DFT results

[HSE06] SnSr₂H₈ (C2/m): shortest distance from H to its first shell of neighbours = 1.779 Å, longest distance from H to its first shell of neighbours = 2.425 Å